DFT results

- Y4AsBiSb2 (Cmmm), -3.6% biaxial strain in the (001) plane: r²SCAN lowest optical phonon at the zone centre (negative if imaginary) 66.58 cm⁻¹
- ZrFe4Au (F-43m), Al substitutional on Fe, 1 in every 16 substituted: GGA-PBEsol substitution energy -0.7 eV
- Rb3As2Br6Cl3 (P-3m1): r²SCAN r2SCAN gap without the coupling 2.15 eV
- Cd5TeSe4 (P3m1): HSE06 + spin-orbit coupling undoped Seebeck coefficient with scattering by density of states (300 K) -893 μV/K, undoped Seebeck coefficient with scattering by density of states (600 K) -474 μV/K, undoped Seebeck coefficient with scattering by density of states (900 K) -335 μV/K
- L12 Ni3Co (Pm-3m), biaxial ε∥ = +1.6%, (001) plane: MEAM (force field) (remark: without LO-TO splitting) top optical phonon 314 cm⁻¹
- Cs2PdTeO6(11-20) surface (P-3m1), t_film = 6.4 Å: vdW-DF2 surface ionization energy 5.9 eV
- Zn2SSe (R3m): BEEF-vdW volume 22 Å³ per atom
- Sr2Ir3PdGe4 (P-4m2): r²SCAN states at the Fermi level 0.62 per eV per atom
- Pd (111) in contact with SnO2-terminated BaSnO3 (001) (cubic perovskite structure): r²SCAN+rVV10 with HSE06 band edges electron barrier 0.57 eV
- amorphous Fe36Mg45Zr19: r²SCAN (remark: a learned potential made the glass; the alloy has partly unmixed) harmonic heat capacity (100 K) 0.312 J/(g K), harmonic heat capacity (150 K) 0.402 J/(g K), harmonic heat capacity (200 K) 0.445 J/(g K), harmonic heat capacity (250 K) 0.468 J/(g K), harmonic heat capacity (300 K) 0.482 J/(g K), harmonic heat capacity (400 K) 0.496 J/(g K)
- Y2CuGe3 (Fmmm): r²SCAN unscreened plasma energy of free electrons 3.11 eV, least unscreened plasma energy over polarisations 2.88 eV, lowest plasmon 15.37 eV, sunlight absorbed by an opaque piece 47 %, daylight through a 10 nm film 20 %, width of hyperbolic range 0.00 eV
- Ga2Te2S3 (C2/m): DFT-LDA (remark: doubtful) hole mass (harmonic mean over directions) 0.172 m_e
- CdSnGeAsP (P1): HSEsol volume 25 Å³ per atom
- Ba4Zr3O10 (I4/mmm): G0W0 with the Bethe-Salpeter equation (from r²SCAN) energy of the lowest direct exciton by G0W0 and the Bethe-Salpeter equation 5.09 eV, theoretical binding energy of the exciton that the optical gap counts 0.36 eV
- Mg2ZnO3 (P-3m1), O vacancy, site 2d at 1/3 2/3 0.83: r²SCAN with HSE06 band edges (remark: further charges may be stable) emission width at 300 K (hole capture at charge +1) 0.64 eV
- Ti(SO4)2 (R3): r²SCAN shifted to the HSE06 gap refractive index at long wavelengths 1.83, electronic permittivity 3.34, refractive index at 589 nm 1.89, birefringence at long wavelengths 0.001, birefringence at 589 nm 0.001, Abbe number 16
- SnVS3 (Pnma): r²SCAN+rVV10 resistivity times mean free path along worst axis 67.9 ×10⁻¹⁶ Ω m², spin polarisation of current 27 %
- MoPd3 (R-3m): r²SCAN plasma frequency 6.66 eV, rms Fermi velocity 4.59 ×10⁵ m/s, resistivity times mean free path 6.41 ×10⁻¹⁶ Ω m², lowest plasma frequency 4.93 eV, highest plasma frequency 7.38 eV, resistivity times mean free path along best axis 5.16 ×10⁻¹⁶ Ω m²
- Li2CdGeO4 (Pmn21): r²SCAN elastic constant (C44) 27.5 GPa, elastic constant (C55) 41.6 GPa, elastic constant (C66) 43.3 GPa
- MgZrI6 (P-31c): G₀W₀@r²SCAN electrons' onset of fast impact ionisation by G0W0 5.86 eV, theoretical band gap by G0W0, as the ionisation rates use it 3.28 eV, holes' onset of fast impact ionisation by G0W0 11.7 eV, lifetime of electrons 15 eV above the conduction bottom by G0W0 0.83 fs
- Sc2GeN (P63/mmc): GGA-PBEsol (remark: without LO-TO splitting) top optical phonon 488 cm⁻¹
- Mg3SnN (Pm-3m): r²SCAN plasma frequency 4.47 eV, rms Fermi velocity 4.59 ×10⁵ m/s, resistivity times mean free path 12.9 ×10⁻¹⁶ Ω m²
- MgHfMn2 (P1): r²SCAN energy of formation -0.1 eV per atom
- Bi2Pd3O8 (C2/m): r²SCAN hole mass (at 21° from [101]) 0.61 m_e, hole mass (at 18° from [10−1]) 1.5 m_e, hole mass (along b) 3.9 m_e
- Ba2SrCaS4 (Cmmm): r²SCAN (remark: doubtful) hole mass (harmonic mean over directions) 0.581 m_e
- Pt3TeS5 (Cm): r²SCAN+D3(BJ) lattice constant a 12.15 Å, lattice constant b 3.628 Å, lattice constant c 8.206 Å, density 8.122 g/cm³, mean distance to the nearest neighbour 2.413 Å, β of the conventional cell 99.14 °
- SrRu2Al10 (Cmcm): r²SCAN absorption of a small sphere in water (400 to 700 nm) 9.5 μm²/μm³, absorption of a small sphere in water (700 to 1350 nm) 4.0 μm²/μm³
- strontium disilicide (SrSi2) (P4332): r²SCAN vibrational free energy (50 K) 39 meV/atom, vibrational free energy (100 K) 35 meV/atom, vibrational free energy (200 K) 19 meV/atom, vibrational free energy (298 K) -7 meV/atom, vibrational free energy (600 K) -130 meV/atom, vibrational free energy (1000 K) -350 meV/atom
- nickel tetrafluoride (NiF4) (C2/m): r²SCAN+U+rVV10 magnetisation 0.38 T
- Lu2Sn2O7 (Fd-3m), N on O's site, site 48f at 0.41 0.12 0.12, in the growth that favours it most: r²SCAN with HSE06 band edges formation energy with Fermi level at valence band top (charge +2) 0.92 eV, formation energy with Fermi level at valence band top (charge +1) 2.06 eV, formation energy with Fermi level at valence band top (charge 0) 3.26 eV, formation energy with Fermi level at valence band top (charge -1) 5.24 eV
- delafossite CuCoO2 (R-3m): derived from VASP (r²SCAN) and from the RPA on formation and cohesion (on r²SCAN's orbitals) excess of the RPA's formation energy over the functional's 0.06 eV per atom
- C2H8Cl2N4Te2Zn (P-1): HSE06+D3 (remark: doubtful) mean electron mass 2.38 electron masses